Simulation summary

Compound; Symmetry; Theory; Remark; Magnetic moment [μB/formula unit]
C15 GdMg2; -; GGA-PBEsol; -; 0.00
MgNi2Pd8; P-1; r²SCAN; -; 3.45
NaMn2O4; P2/m; r²SCAN+U; the magnetic order is undecided; 7.0
Mn3O4 (manganese(II,III) oxide); I4_1/amd; r²SCAN+U; -; 0.00
NiTi4S8; C2/m; r²SCAN; -; 0.00
LaRh5Si3; Cmcm; r²SCAN; -; 0.00
Tl3Bi2CrS6; C2/m; r²SCAN+rVV10; -; 0.00
NaFe2F6; C2; r²SCAN+U; the magnetic order is undecided; 4.5